Calculated properties

Q: What does rev-vdW-DF2 give for MoMnSe$_{4}$ in C2/m, #12?
A: The ⟨d⟩ from the Mo site to its 6 NNs is 2.543 Å.

Task: estimate the r2SCAN result for CrRh$_{2}$ in P6$_{3}$/mmc, #194 ((11$\bar{2}$0) biaxial strain, ε = +1%).
Answer: density of states N(E) averaged over approximately E$_{F}$ ± 0.2 eV 0.759 states/eV per atom, strain energy 4.420 meV/atom and half-trace of the in-plane stress tensor (compression negative) 5.369 GPa

Q: What does HSE06 give for LiNbO3-type ZnSnO3 in R3c?
A: The maximum directional lattice thermal conductivity κ$_{lat}$ at T = 300 K (BTE with HSE06 force constants) is 8.51 W m⁻¹ K⁻¹ and the HSE06 isotope effect P = κ$_{pure}$/κ$_{nat}$ − 1 on the lattice thermal conductivity at 300 K is 1.22 %.

Q: What does r2SCAN give for Ca$_{3}$In$_{2}$Ga$_{4}$ in P3m1, #156?
A: The compression modulus is 51 GPa.

Task: estimate the r2SCAN result for Nb$_{2}$Ru$_{3}$Sn in Cmmm, #65.
Answer: Im ε$_{inter}$ at ħω = 3 eV 26 and Im ε$_{inter}$ at ħω = 5 eV 14

Task: estimate the r2SCAN + spin-orbit coupling result for Na$_{2}$Mg$_{3}$Cl$_{8}$ in R$\bar{3}$m, #166.
Answer: hole-band spin splitting 0.00 meV, linear spin-splitting coefficient for holes 0.00 eV Å, spin splitting Δ$_{CB}$ 0.00 meV and linear spin-splitting coefficient of the conduction band 0.00 eV Å

Task: estimate the PET-OMat-S (machine-learned potential) result for Mn2FeAs in F-43m.
Answer: lowest zone-centre optic mode frequency (negative when imaginary) 206.8 cm^-1

Q: What does r2SCAN+rVV10 give for In$_{2}$GeTe in I$\bar{4}$2d, #122 (temp. 300 K)?
A: The median mean free path (MFP) of heat-conducting phonons is 94 nm, the median speed of heat-carrying phonons is 1.7 km/s and the median τ of heat-carrying phonons is 53 ps.